Simulation summary

RbGaCl3 in P21/c / r2SCAN+rVV10 / E_form -1.76 eV per atom
Mg3Cd2S5 in R3m / vdW-DF-C09 (remark: doubtful: it includes the strain energy of another functional's geometry) / E_form -1.23 eV per atom
YPd5Tl2 in I4/mmm, #139 / DFT (r2SCAN) / E_form -0.47 eV per atom
TlInSe2 in R3m, #160 / WC (remark: doubtful: it includes the strain energy of another functional's geometry) / E_form -0.48 eV per atom
Ti2TaMoSi4 in Pmm2 / rSCAN (remark: doubtful: it includes the strain energy of another functional's geometry) / E_form -0.34 eV per atom
Mg3TiSe5 in P21/m, #11 / r2SCAN+rVV10 / E_form -1.39 eV per atom
KAgMg2Cl6 in C2/c, #15 / r2SCAN+rVV10 / E_form -1.84 eV per atom
Hf2Co6C in Fm-3m / hybrid DFT (HSE06) (remark: doubtful: it includes the strain energy of another functional's geometry) / E_form -0.08 eV per atom
Mg3ZrPt4 in Pmma, #51 / DFT (r2SCAN) / E_form -0.98 eV per atom
LiSbPo2 in C2/c, #15 / r2SCAN+rVV10 / E_form -0.34 eV per atom
Sc10Sb3Te3 in P-62m, #189 / DFT (r2SCAN) / E_form -0.95 eV per atom
V2Pd in P4/nmm / PET-OMAD-S (machine-learned potential) / E_form -0.19 eV per atom
Cu8AgPd5In6Sn4 in Pm / hybrid DFT (HSE06) (remark: doubtful: it includes the strain energy of another functional's geometry) / E_form -0.09 eV per atom
Sc2BiSbTe6 in Pm, #6, two-dimensional crystal, layer count 1 / rev-vdW-DF2 / E_form -0.62 eV per atom
Zr4CuGa3 in Pmm2, #25 / DFT (r2SCAN) / E_form -0.54 eV per atom
Y2BiN2 in I4/mmm, #139 / hybrid DFT (HSE06) / E_form -0.73 eV per atom
NiZrWN4 in Pnma, #62, NSP calculation / DFT (r2SCAN) / E_form -0.58 eV per atom
Hf3Pd4Ge2Si2 in Immm, #71 / DFT (r2SCAN) / E_form -0.79 eV per atom
Ti3Pt2CoAl3 in P-62m / MACE-MPA-0 (machine-learned potential) / E_form -0.79 eV per atom
Cs2HgPo2 in C2/m, #12 / DFT (PBEsol) / E_form -0.61 eV per atom
RhAuCd2In2 in P4/mmm, #123 / DFT (LDA) (remark: doubtful: it includes the strain energy of another functional's geometry) / E_form -0.10 eV per atom
Sr5Mg19Si12 in P-62m, #189 / DFT (r2SCAN) / E_form -0.32 eV per atom
Na2LiAsS4 in I-42m / DFT (r2SCAN) / E_form -0.92 eV per atom
La6InAl in P4/mmm / DFT (r2SCAN) / E_form -0.30 eV per atom
Ca2Ir5Si4 in Fmmm / DFT (r2SCAN) / E_form -0.86 eV per atom
BaZnOS in P63mc / DFT (r2SCAN) / E_form -1.99 eV per atom
Lu3Ru2Cu in P4/mmm, #123 / DFT (r2SCAN) / E_form -0.45 eV per atom
Mo0.062Sc0.938N in Fm-3m, #225, chemically disordered alloy / DFT (r2SCAN) / E_form -2.08 eV per atom
InAl3Sb4 in Pmn21, #31 / HSE06+D3 / E_form -0.16 eV per atom
NdPd3Si2 in C2/m, #12 / DFT (r2SCAN) / E_form -0.91 eV per atom
Be32NiTe32 in R3m, #160 / DFT (r2SCAN) / E_form -0.43 eV per atom
CaFe2CmO6 in P-1, #2 / r2SCAN+U / E_form -2.47 eV per atom